1. Cs6SI2Br2 (space group C2/m): r²SCAN+rVV10 energy above the convex hull 82 meV per atom, cohesion energy 2.91 eV atom⁻¹, calculated density 3.39 g/cc, heat of formation with spin-orbit effects included -1.666 eV atom⁻¹
2. ZrTlLiF6 (space group P312), +3% biaxial strain parallel to (0001), zero out-of-plane strain: DFT-HSE06 calculated energy band gap 6.88 eV
3. ordered Hf0.5Ti0.5O2 (space group P-4m2), fixed HfSnO4 cell: DFT-r2SCAN (remark: doubtful) harmonic average of the effective mass of holes over crystal directions 1.524 m_0
4. sigma-phase AlNb2: DFT-r2SCAN calculated density 6.89 g/cc, decomposition energy ΔE_d (compound minus competing phases) -58 meV per atom, cohesion energy 5.83 eV atom⁻¹, total density of states (TDOS) at E_F 0.61 per eV per atom [measured: density 6.895 g/cm³ (X-ray)]
5. Cu4Mo (space group R-3m): MACE-MPA-0 (machine-learned potential) mean atomic volume 12.9 A^3/atom
6. ZrO2 (space group P42/nmc): DFT-r2SCAN hydrostatic pressure coefficient of the energy gap 4.2 meV/GPa, calculated derivative of the band gap with respect to ln V -0.77 eV, calculated dE_g^dir/d ln V -1.05 eV, hydrostatic bulk modulus 182 GPa [measured: ZrO2 (ZrO2 type, 7-coordinated, P21/c): bulk modulus 210 GPa]
7. famatinite Cu3SbS4: DFT-r2SCAN shear modulus μ 30.1 GPa, E-modulus 79.9 GPa, Poisson's ratio (μ) 0.33, calculated density 4.72 g/cc, hydrostatic bulk modulus 76.9 GPa, Ranganathan–Ostoja-Starzewski anisotropy index 0.84 [measured: density 4.66 g/cm³ (famatinite)]
8. NaBO2 (space group Cmc21), +3% uniaxial strain along [010]: DFT-HSE06 length of lattice vector a 3.948 Å, b-axis length 11.90 Å, c 4.454 Å, calculated density 2.088 g/cc, average nearest-neighbor distance ⟨d_NN⟩ 1.582 Å, min. Na–1NN distance 2.281 Å [measured: unstrained NaBO2 (hexagonal, R-3c): density 2.464 g/cm³]
9. Ti2CaN3 (space group Immm): DFT-r2SCAN λ at the reflectance dip 530 nm, reflectance at the local minimum of the reflection spectrum 25 %
10. MgAgAs-type PtTiGe: G0W0@r²SCAN (with r²SCAN's spin-orbit coupling added) calculated energy of the minimum direct gap above E_g in G₀W₀ with SO coupling 0.94 eV
11. Al5PtPdSr (space group Imm2): DFT-r2SCAN formation energy -0.76 eV atom⁻¹
12. rutile GeO2, Al substituting for Ge paired with Al substituting for Ge: DFT-r2SCAN minimum energy found with respect to the nearest pair for charge -2 and defect–defect distance 4.41 Å -0.16 eV